DFT results

r2SCAN predicts that Pt7YP2 in No. 139 has a wavelength (dip in reflectance) of 490 nm and a reflectance (dip in reflectance) of 49 %.

r2SCAN gives TiCoPdSn in I-4m2 a wavelength (dip in reflectance) of 500 nm and a reflectance (dip in reflectance) of 47 %.

r2SCAN gives NbC in No. 194 a wavelength (dip in reflectance) of 390 nm and a reflectance (dip in reflectance) of 42 %.

r2SCAN predicts that La4CoBi in C2/m has a wavelength (dip in reflectance) of 480 nm and a reflectance (dip in reflectance) of 48 %.

r2SCAN predicts that IrRh2Hf in No. 123 has a wavelength (dip in reflectance) of 500 nm and a reflectance (dip in reflectance) of 37 %.

r2SCAN gives Sc2Y2CSb2 in No. 139 a wavelength (dip in reflectance) of 600 nm and a reflectance (dip in reflectance) of 32 %.

r2SCAN predicts that RhMo2 in No. 139 has a wavelength (dip in reflectance) of 440 nm and a reflectance (dip in reflectance) of 62 %.

r2SCAN predicts that IrCoCaB2 in No. 119 has a wavelength (dip in reflectance) of 440 nm and a reflectance (dip in reflectance) of 29 %.

r2SCAN gives Ti2S3 in No. 11 a wavelength (dip in reflectance) of 690 nm and a reflectance (dip in reflectance) of 28 %.

r²SCAN+rVV10 gives Cu2Bi2SrO4Te2 in No. 139 a wavelength (dip in reflectance) of 610 nm and a reflectance (dip in reflectance) of 8 %.

r2SCAN gives CaYGaGe in Amm2 a wavelength (dip in reflectance) of 560 nm and a reflectance (dip in reflectance) of 40 %.

r²SCAN+rVV10 predicts that CuIrSr2 in No. 160 has a wavelength (dip in reflectance) of 530 nm and a reflectance (dip in reflectance) of 39 %.